Computed values

PBEsol+SOC run on orthorhombic SrPdMnGe₂ (F222) (remark: another spin order may be lower) finished: net magnetic moment = 3.10 μB/formula unit
r2SCAN run on rhombohedral CrH₃ (R-3c) finished: magnetic moment = 0.00 μB per formula unit
PW91 run on tetragonal BaFe₂SnO₆ (P4/mmm) (remark: another spin order may be lower) finished: total spin moment = 6.63 μB per formula unit
r2SCAN+rVV10 run on TlBaCaY(C2O4)4·8H2O (I-4) finished: total magnetic moment per formula unit = 0.00 μB
r2SCAN run on monoclinic AgPdF₄ (C2/m) finished: total magnetic moment per formula unit = 0.00 μB
r2SCAN run on orthorhombic LiClO₄ (Pna2₁) finished: total spin moment per formula unit = 0.00 μB
r2SCAN+U run on tetragonal KTi₂F₇ (P4/m) finished: magnetic moment = 0.00 μB/formula unit
r2SCAN run on cubic PdNi (Pm-3m) (remark: another spin order may be lower) finished: magnetic moment = 1.13 μB/formula unit
revPBE run on tetragonal Cr₃Mn₃Zn₂C₂ (P-4m2) (remark: another spin order may be lower) finished: net moment per formula unit = 12.17 μB
r2SCAN+rVV10 run on tetragonal TaPd₂Ni (P4/mmm) (remark: another spin order may be lower) finished: total spin moment = 0.76 μB per formula unit
r2SCAN run on cubic Fe₂CoAl (F-43m) finished: magnetic moment per formula unit = 6.14 μB
r2SCAN+rVV10 run on CaSn2F6 (P-1) finished: net moment = 0.00 μB/formula unit